First-principles data

[r²SCAN] La2ScAu3Ge4 in P-4m2: colour CIELAB (L*) = 77, colour CIELAB (a*) = 0.00, colour CIELAB (b*) = -2, colour CIELAB (C*) = 2
[r²SCAN] LaAu3In7 in R-3c: colour CIELAB (L*) = 86, colour CIELAB (a*) = -1, colour CIELAB (b*) = 1, colour CIELAB (C*) = 1
[r²SCAN] La3Pt4As2 in C2/m, No. 12: colour CIELAB (L*) = 73, colour CIELAB (a*) = 2, colour CIELAB (b*) = 6, colour CIELAB (C*) = 6
[r²SCAN] ScFe6Si6 in P6/mmm, No. 191: colour CIELAB (L*) = 76, colour CIELAB (a*) = -1, colour CIELAB (b*) = 5, colour CIELAB (C*) = 5
[r²SCAN] Mg6Rh5Zn in Immm, No. 71: colour CIELAB (L*) = 84, colour CIELAB (a*) = -2, colour CIELAB (b*) = 7, colour CIELAB (C*) = 7